First-principles data

compound; space group; theory; result
Rh-Cu compound Rh4Cu5; I4/mmm; r2SCAN; "NN Cu–Cu separation 2.54 angstrom; Rh–Cu nearest-neighbor distance 2.57 angstrom"
Fe-Rh-Al compound FeRh2Al3; P4/mmm; r2SCAN; "Fe–Al nearest-neighbor distance 2.54 angstrom; Rh–Al nearest-neighbor distance 2.57 angstrom"
ordered Zr0.5Ti0.5Au3; C2/m; r2SCAN; "Ti–Au nearest-neighbor distance 2.83 angstrom; NN Au–Au separation 2.84 angstrom; Zr–Au nearest-neighbor distance 2.90 angstrom"
RbAmO3; Pm-3m; r2SCAN; "Am–O nearest-neighbor distance 2.14 angstrom; Rb–O nearest-neighbor distance 3.02 angstrom"
Y-Ag-Ga compound Y3AgGa12; P4/mmm; r2SCAN; "NN Ga–Ga separation 2.81 angstrom; Ag–Ga nearest-neighbor distance 2.84 angstrom; Y–Ga nearest-neighbor distance 2.97 angstrom"
Nb-Cr-Mn compound NbCrMn4; F-43m; r2SCAN; "NN Mn–Mn separation 2.44 angstrom; Cr–Mn nearest-neighbor distance 2.89 angstrom; Nb–Mn nearest-neighbor distance 2.89 angstrom"
Ca8Bi5At; I-4; r2SCAN+rVV10; "Ca–Bi nearest-neighbor distance 3.15 angstrom; Ca–At nearest-neighbor distance 3.38 angstrom"
AuSi2As4; I-42m; r2SCAN; "Si–As nearest-neighbor distance 2.36 angstrom; Au–As nearest-neighbor distance 2.64 angstrom"
Au3Ge2Sb2; C2/m; r2SCAN; "Au–Ge nearest-neighbor distance 2.50 angstrom; NN Ge–Ge separation 2.50 angstrom; Au–Sb nearest-neighbor distance 2.79 angstrom"
CaBi2S2F4; I4/mmm; r2SCAN; "Ca–F nearest-neighbor distance 2.37 angstrom; Bi–F nearest-neighbor distance 2.57 angstrom; Bi–S nearest-neighbor distance 2.82 angstrom"
wesselsite (strontium copper tetrasilicate); -; r2SCAN; "Si–O nearest-neighbor distance 1.59 angstrom; Cu–O nearest-neighbor distance 1.92 angstrom; Sr–O nearest-neighbor distance 2.53 angstrom"
C14H15ClHg2I2N2OS; P-1; r2SCAN+rVV10; "H–C nearest-neighbor distance 1.08 angstrom; N–C nearest-neighbor distance 1.28 angstrom; NN C–C separation 1.38 angstrom; O–S nearest-neighbor distance 1.52 angstrom; Hg–C nearest-neighbor distance 2.05 angstrom; Hg–Cl nearest-neighbor distance 2.35 angstrom"
YbBr3 (ytterbium(III) bromide); R-3; r2SCAN+rVV10; Yb–Br nearest-neighbor distance 2.76 angstrom
Hf-Ir-Zn compound HfIrZn; Cmcm; r2SCAN; "NN Zn–Zn separation 2.58 angstrom; Ir–Zn nearest-neighbor distance 2.64 angstrom; Hf–Ir nearest-neighbor distance 2.71 angstrom"
KPtAgH6; P312; r2SCAN; "Pt–H nearest-neighbor distance 1.65 angstrom; Ag–H nearest-neighbor distance 2.08 angstrom; K–H nearest-neighbor distance 2.59 angstrom"
Fe-Rh-Pd compound Fe2RhPd5; Pbam; r2SCAN; "Fe–Rh nearest-neighbor distance 2.67 angstrom; Fe–Pd nearest-neighbor distance 2.69 angstrom; NN Pd–Pd separation 2.70 angstrom"
ZrTa3V8; P3m1; r2SCAN; "NN V–V separation 2.49 angstrom; Ta–V nearest-neighbor distance 2.86 angstrom; Zr–V nearest-neighbor distance 2.97 angstrom"
Ba2Mg4Ga3Al; P-4m2; r2SCAN; "Mg–Ga nearest-neighbor distance 2.79 angstrom; Mg–Al nearest-neighbor distance 2.83 angstrom; Ba–Mg nearest-neighbor distance 3.62 angstrom"
Tl3SCl; C2/m; r2SCAN+rVV10; "Tl–S nearest-neighbor distance 2.86 angstrom; Tl–Cl nearest-neighbor distance 3.07 angstrom"
Fe-Ni-Pt compound FeNi6Pt5; Immm; r2SCAN; "Ni–Pt nearest-neighbor distance 2.54 angstrom; Fe–Ni nearest-neighbor distance 2.59 angstrom"
In-Ga-Bi compound In9Ga2Bi; P4/mmm; r2SCAN; "In–Ga nearest-neighbor distance 3.17 angstrom; NN In–In separation 3.20 angstrom; In–Bi nearest-neighbor distance 3.38 angstrom"
Sr-Pd-Cu compound Sr2PdCu2; C2/m; r2SCAN; "NN Cu–Cu separation 2.39 angstrom; Pd–Cu nearest-neighbor distance 2.55 angstrom; Sr–Cu nearest-neighbor distance 3.10 angstrom"
TiPdAgAl; F-43m; r2SCAN; "Pd–Al nearest-neighbor distance 2.73 angstrom; Ti–Ag nearest-neighbor distance 2.73 angstrom; Ti–Pd nearest-neighbor distance 2.73 angstrom"
PrNi2B2C; I4/mmm; r2SCAN; "B–C nearest-neighbor distance 1.50 angstrom; Ni–B nearest-neighbor distance 2.10 angstrom; Pr–C nearest-neighbor distance 2.63 angstrom"
W8Cr; I4/mmm; r2SCAN; "W–Cr nearest-neighbor distance 2.69 angstrom; NN W–W separation 2.71 angstrom"
Bi3SbTe6; R-3m; r2SCAN+rVV10; "Sb–Te nearest-neighbor distance 2.99 angstrom; Bi–Te nearest-neighbor distance 3.06 angstrom"
ScCuZn4; Pmma; r2SCAN; "Cu–Zn nearest-neighbor distance 2.32 angstrom; NN Zn–Zn separation 2.57 angstrom; Sc–Cu nearest-neighbor distance 2.62 angstrom"
protactinium manganese hydride PaMnH5; Immm; r2SCAN; "Mn–H nearest-neighbor distance 1.61 angstrom; Pa–H nearest-neighbor distance 2.24 angstrom"
Mg5AgIn2Ga2; P4/mbm; r2SCAN; "Mg–Ga nearest-neighbor distance 2.75 angstrom; In–Ga nearest-neighbor distance 2.81 angstrom; Mg–Ag nearest-neighbor distance 2.83 angstrom"
theta-Cr7Al45; -; r2SCAN; "Cr–Al nearest-neighbor distance 2.45 angstrom; NN Al–Al separation 2.55 angstrom"
strontium molybdenum oxide Sr3MoO6; P1; r2SCAN; "Mo–O nearest-neighbor distance 1.83 angstrom; Sr–O nearest-neighbor distance 2.34 angstrom"
copper nickel cobalt selenide CuNiCoSe4; Imma; r2SCAN; "Co–Se nearest-neighbor distance 2.37 angstrom; Cu–Se nearest-neighbor distance 2.37 angstrom; Ni–Se nearest-neighbor distance 2.40 angstrom"